First-principles data

According to PBE+D3, SrAu₂O₄ in I4₁/a, no. 88 has a unit-cell volume (28 atoms) of 406.0 Å³ and a volume per atom of 14.50 Å³.
At the r2SCAN level, CsTiO(NO₃)₃ in P2₁, no. 4 shows a unit-cell volume (Z = 2) of 486.3 Å³.
At the MACE-MPA-0+D3(BJ) (machine-learned potential) level, ScPS₄ in P-1, no. 2 shows a unit-cell volume (12 atoms) of 251.1 Å³.
At the vdW-DF-cx level, hexagonal YSi₂ shows a unit-cell volume of 56.31 Å³ and a number of formula units Z of 1.
According to LDA, SiGe in I212121 has a unit-cell volume of 332.8 Å³ and a number of formula units Z of 8.
According to r2SCAN+rVV10, Mg₂NiN₂ in C2/m, no. 12 has a unit-cell volume (Z = 4) of 235.4 Å³.
According to HSE06, Al3PTe2 in I4/mmm (remark: doubtful: it relaxed to a cell whose proportions differ from the given one's by over 8%) has a unit-cell volume of 280.7 Å³, a number of atoms in the cell of 12 and a volume per atom of 23.39 Å³.
According to r2SCAN, MgGe2S2 in P-3m1 has a unit-cell volume (Z = 1) of 107.6 Å³ and a volume per atom of 21.51 Å³.
According to MACE-MPA-0 (machine-learned potential), Mg4La4N4SO3 in Cm has a unit-cell volume of 570.0 Å³ and a number of atoms in the cell of 32.
At the r2SCAN level, YBe2Si2 in P-3m1 shows a unit-cell volume of 83.45 Å³, a number of atoms in the cell of 5 and a volume per atom of 16.69 Å³.
According to r2SCAN, CoNiCuAl₂ in P3m1, no. 156 has a unit-cell volume of 64.74 Å³ and a number of formula units Z of 1.
At the r2SCAN+rVV10 level, La₄AsO₂ in Pnma, no. 62 shows a unit-cell volume (Z = 4) of 628.6 Å³ and a volume per atom of 22.45 Å³.